Simulation summary

Formula	Symmetry	Method	Result
CeFeCoP$_{2}$	I$\bar{4}$m2, #119	PBE	unit cell volume (Z = 2) 150.2 Å³; volume per atom 15.02 Å³
Hf$_{2}$ZrTiCl$_{12}$	P$\bar{3}$1m, #162	PBE+D3(BJ)	unit cell volume 407.3 Å³; number of formula units Z 1
Ag$_{2}$PbGeS$_{2}$Se$_{2}$	C2, #5	LDA	unit cell volume 361.2 Å³; number of formula units Z 2
L12 TiPd$_{3}$	-	WC	unit cell volume 58.29 Å³; number of atoms in the cell 4
α-quartz SiO2	P3221	r²SCAN	unit cell volume (Z = 3) 113.9 Å³
Zr8Ge7WO32	I-4	r²SCAN	unit cell volume 1016 Å³; number of formula units Z 2
ErHo2B6	P6/mmm	r2SCAN+rVV10	unit cell volume (Z = 1) 105.8 Å³
Na$_{3}$Sb	Pmm2, #25	r²SCAN	unit cell volume (4 atoms) 113.1 Å³; volume per atom 28.27 Å³
Cs4Cu2AuAg	Pmm2	PBEsol	unit cell volume (8 atoms) 306.1 Å³
ReNCl	P4/nmm	PBEsol	unit cell volume (Z = 2) 92.21 Å³
double perovskite MgLa$_{2}$RhO$_{6}$	-	r²SCAN	unit cell volume 246.0 Å³; number of formula units Z 2; volume per atom 12.30 Å³
AuBi	P6$_{3}$/mmc, #194	optB88-vdW	unit cell volume (4 atoms) 108.0 Å³; volume per atom 27.00 Å³
Be3ZnSTeSe2	Cm	MACE-MPA-0+D3(BJ) (machine-learned potential)	unit cell volume 302.3 Å³; number of atoms in the cell 16; volume per atom 18.90 Å³
ordered MgSiAs$_{0.5}$P$_{1.5}$	C2, #5	r2SCAN+rVV10	unit cell volume (16 atoms) 341.0 Å³; volume per atom 21.31 Å³
Ba$_{2}$LaTaO$_{6}$	R$\bar{3}$, #148	PET-OMAD-S (machine-learned potential)	unit cell volume (hexagonal axes, Z = 3) 483.9 Å³
SrCaNb$_{2}$O$_{6}$	P4/mmm, #123	PBEsol	unit cell volume 127.9 Å³; number of formula units Z 1
V$_{2}$SnPt$_{2}$Te$_{10}$	Cm, #8	r2SCAN+D3(BJ)	unit cell volume 806.6 Å³; number of formula units Z 2
BaMgVO4	I4mm	LDA	unit cell volume 187.6 Å³; number of formula units Z 2
RuPtAgAl	P4$_{2}$/mmc, #131	PBEsol	unit cell volume 117.0 Å³; number of formula units Z 2
Ru$_{2}$BeO	P3m1, #156	r²SCAN	unit cell volume (16 atoms) 165.4 Å³; volume per atom 10.34 Å³
MgTi2N3	Immm	PBEsol	unit cell volume 113.0 Å³; number of formula units Z 2
LiOsWO$_{6}$	R3, #146	r²SCAN	unit cell volume (hexagonal axes) 300.5 Å³; number of atoms in the cell 27
CrSb$_{3}$S$_{8}$	R$\bar{3}$m, #166	rVV10	unit cell volume (hexagonal axes) 827.3 Å³; number of formula units Z 3
CsTlPb(CO$_{3}$)AtF	R3m, #160	r²SCAN	unit cell volume (hexagonal axes, 27 atoms) 703.4 Å³